1. ordered Si0.75Ge0.25O2 (space group C2, No. 5): rigid-ion Morse (force field) cell volume 347.7 Å³, number of atoms in the cell 24
2. BaAgAl intermetallic (space group P4/nmm, No. 129): DFT-PBEsol cell volume 168.5 Å³, number of formula units Z 2
3. hafnium zirconium titanium nitride (HfZrTiN2) (space group R3m, No. 160): r²SCAN+SOC cell volume (hexagonal axes) 198.0 Å³, number of atoms in the cell 15
4. barium strontium copper germanide (BaSrCuGe) (space group R3m, No. 160): PET-MAD-S 1.6 (machine-learned potential) cell volume (hexagonal axes) 426.7 Å³, number of atoms in the cell 12
5. Mo4NiP (space group P4/mcc): DFT-PBE cell volume (Z = 2) 169.3 Å³, volume per atom 14.11 Å³
6. fcc Ir (space group Fm-3m): DFT (r2SCAN) cell volume (4 atoms) 56.80 Å³, volume per atom 14.20 Å³
7. lanthanum manganese gallium germanide (La2Mn12GaGe11) (space group Cm, No. 8): DFT (r2SCAN) cell volume 865.8 Å³, number of atoms in the cell 52
8. zinc-blende InP (space group F-43m): DFT-PBE cell volume (Z = 4) 211.6 Å³